Computed values

We ran PET-OMAD-S (machine-learned potential) on CuAl (Cmme) and found that its cell volume (16 atoms) is 210.6 Å³.
When Ir5Au (Cmmm, no. 65) is calculated with PBEsol, the cell volume is 174.8 Å³, the number of atoms in the cell is 12 and the volume per atom is 14.57 Å³.
When langasite-type lanthanum gallium germanate is calculated with r2SCAN, the cell volume is 297.6 Å³ and the number of formula units Z is 1.
We ran r²SCAN+rVV10 on KNiCoSe2 (C222, no. 21) and found that its cell volume is 405.6 Å³ and its number of atoms in the cell is 20.
We ran r²SCAN+D3(BJ) on ordered Ta0.1Nb0.9 (P4/mmm, no. 123) and found that its cell volume (10 atoms) is 176.8 Å³ and its volume per atom is 17.68 Å³.
We ran r2SCAN on HfTiNbPt (P4mm, no. 99) and found that its cell volume (4 atoms) is 70.40 Å³ and its volume per atom is 17.60 Å³.
When PtPdSi2 (Pmc21, no. 26) is calculated with PBEsol, the cell volume is 117.6 Å³ and the number of atoms in the cell is 8.
We ran mBEEF on K2SrO2 (P-3m1, no. 164) (remark: doubtful: it relaxed to a cell whose proportions differ from the given one's by over 8%) and found that its cell volume is 106.8 Å³, its number of formula units Z is 1 and its volume per atom is 21.36 Å³.
We ran SevenNet-l3i5 (machine-learned potential) on NbMoAl4 (F222, no. 22) and found that its cell volume (Z = 4) is 379.3 Å³ and its volume per atom is 15.80 Å³.
When Ta2W3C2N3 (P3m1) is calculated with MACE-MPA-0 (machine-learned potential), the cell volume (Z = 1) is 105.0 Å³.
We ran r²SCAN+rVV10 on KGdTe2 (R-3m, no. 166) and found that its cell volume (hexagonal axes, Z = 3) is 426.1 Å³.
When V6CN2 (P312, no. 149) is calculated with PET-MAD-S 1.6 (machine-learned potential), the cell volume (9 atoms) is 94.13 Å³.
We ran PBEsol on Al4PSb3 (P3m1) and found that its cell volume is 214.5 Å³, its number of formula units Z is 1 and its volume per atom is 26.81 Å³.
When CdGa2 (I4/mmm) is calculated with HSE06 (remark: doubtful: it relaxed to a cell whose proportions differ from the given one's by over 8%), the cell volume is 120.2 Å³, the number of formula units Z is 2 and the volume per atom is 20.03 Å³.
When MoN (molybdenum mononitride) (F-43m, no. 216) is calculated with PBE+D3(BJ), the cell volume is 98.32 Å³ and the number of atoms in the cell is 8.
We ran rev-vdW-DF2 on WReSe3Te (P3m1, no. 156) and found that its cell volume (Z = 1) is 131.3 Å³.